Simulation summary

Q: What does r2SCAN give for Pd14InSb in P4/mmm?
A: The energy above the hull (EAH) is 13 meV/atom, the cohesion energy is 4.13 eV/atom, the density of states at the Fermi level is 0.88 per eV per atom, the unenhanced Sommerfeld coefficient γ is 33.3 mJ/(mol K²), the calculated density is 11.59 g cm⁻³ and the formation energy per atom including spin-orbit coupling is -0.235 eV/atom.

Task: estimate the r2SCAN result for Ca3Au3In in C2/m.
Answer: energy above the hull (EAH) 66 meV/atom, cohesion energy 3.46 eV/atom, density of states at the Fermi level 0.50 per eV per atom, unenhanced Sommerfeld coefficient γ 8.33 mJ/(mol K²), calculated density 7.76 g cm⁻³ and formation energy per atom including spin-orbit coupling -0.765 eV/atom